First-principles data

InGa₄AlSb₆ in P3m1 was studied in PBEsol, where its volume of the unit cell (Z = 1) equals 356.8 Å³ and its volume per atom equals 29.74 Å³.
Within r2SCAN, Cs₂NaCmCl₆ in Fm3̄m is found to have a unit cell volume (40 atoms) of 1284 Å³.
Within rMS-RPBEl, HfCu₂In in Fm3̄m is found to have a volume of the conventional unit cell (Z = 4) of 256.0 Å³ and a volume per atom of 16.00 Å³.
Within PET-OMat-S (machine-learned potential), AgAu4Sn in F-43m is found to have a unit cell volume (Z = 4) of 487.9 Å³ and a volume per atom of 20.33 Å³.
Within MACE-MPA-0 (machine-learned potential), BeInAlSe₄ in I4̄ is found to have a cell volume V (Z = 2) of 350.0 Å³.
Within HSE06, Cs2RbCr3Se6 in Cm is found to have a volume of the conventional unit cell of 621.8 Å³, a number of atoms in the cell of 24 and a volume per atom of 25.91 Å³.
Na2Ca3Pd8Pb3 in Pm-3m was studied in r2SCAN+rVV10, where its unit cell volume (16 atoms) equals 308.3 Å³ and its volume per atom equals 19.27 Å³.
Within r2SCAN, Cs₆Cu₂Si₂Te₇Se in Cm is found to have a volume of the conventional unit cell of 1501 Å³, a number of atoms in the cell of 36 and a volume per atom of 41.69 Å³.
Sn₃GeO₈ in Pmmm was studied in r2SCAN, where its volume of the conventional unit cell equals 137.7 Å³ and its number of formula units Z equals 1.
bixbyite-type aluminum(III) oxide was studied in SevenNet-l3i5 (machine-learned potential), where its unit-cell volume equals 723.8 Å³ and its number of formula units Z equals 16.
MgSb₄Se₇ in P3̄m1 was studied in r2SCAN+rVV10, where its volume of the unit cell equals 314.0 Å³, its number of formula units Z equals 1 and its volume per atom equals 26.17 Å³.
TiVS4 in P2/m was studied in PBE+D3(BJ), where its unit cell volume (Z = 1) equals 101.3 Å³.
Within PBE+D3(BJ), HfPtS₄ in P2/m is found to have a unit-cell volume of 118.4 Å³ and a number of formula units Z of 1.
Within LDA, chalcopyrite zinc germanium diarsenide is found to have a unit cell volume (16 atoms) of 347.5 Å³.
vanadium(III) oxide hydroxide in Pnma was studied in r2SCAN+U+rVV10, where its cell volume V equals 138.9 Å³, its number of atoms in the cell equals 16 and its volume per atom equals 8.680 Å³.
Within r2SCAN, Sc₂OsB₂ in P4/mbm is found to have a unit-cell volume of 127.6 Å³ and a number of atoms in the cell of 10.